Compound; Space group; Functional; Remark; Result
AgBS₃; P2₁/c; DFT-PBEsol; -; total magnetic moment 0.00 μB per formula unit
MnFePd₃Ni₃; P4mm; LAK; another spin order may be lower; magnetic moment 10.29 μB/formula unit
Zr₅RuFe₄; P4/mmm; MS0; -; magnetic moment 0.00 μB per formula unit
tellurium trioxide; P2₁/m; DFT-HSE06; -; total magnetic moment per formula unit 0.00 μB